Simulation summary

With r2SCAN, we obtain for CeCs2Li2O4 (space group #12) a mh* (⊥ bc plane) of 2.2 m0, a hole eff. mass (b direction) of 8.0 m0 and an effective hole mass along the crystallographic c axis of 8.8 m0.

Calculations on O5SeTi (space group #15) with r2SCAN yield a hole effective mass along a direction 13° from [101] of 3.9 m0, a hole eff. mass (b direction) of 7.8 m0 and a hole effective mass along a direction 20° from [10−1] of 34 m0.